Calculated properties

HfZrAl6 in P4/mmm, (112) face by PBEsol => workfunction 4.00 eV
Mo2MnB2 in P4/mbm, (201) face by r2SCAN => workfunction 4.62 eV
VIrGe in F-43m, (100) face, top layer half a layer of Ir, then VGe by r2SCAN => workfunction 4.31 eV
L21 VNi2Al, (110) face, d_slab = 10.1 Å by PBEsol => workfunction 4.62 eV